Calculated properties

| Compound | Space group | Theory | Energy above the convex hull [meV/atom] | Cohesive energy (E_coh) [eV atom⁻¹] | ρ [g/cc] |
|---|---|---|---|---|---|
| K₃ScP₂O₈ | P-3 | r2SCAN meta-GGA | 0.0 | 5.36 | 2.99 |